[DFT-PBEsol] intermetallic V2MoCr [F-43m, cubic], +1.5% equibiaxial strain in (001): wavenumber of the lowest-lying optical phonon at the Brillouin zone centre (negative if imaginary) = 238.9 cm^-1
[DFT-r2SCAN] Nb5IrPt4 [P4/mmm]: mean Bader effective charge Q_B of Nb = 1.15 e, mean Bader effective charge Q_B of Ir = -1.21 e, mean Bader effective charge Q_B of Pt = -1.13 e
[DFT-r2SCAN] intermetallic TbReCo (010) [Cmcm, orthorhombic]: work function φ = 3.03 eV
[r2SCAN shifted to the HSE06 gap] NaCdAsO4 [Pnma]: long-wavelength limit of the optical refractive index n_∞ = 1.73, electronic contribution to the dielectric constant = 3.00, real refractive index (589 nm) = 1.76, zero-frequency electronic birefringence Δn(0) = 0.019, birefringence at 589 nm = 0.017, Abbe number = 40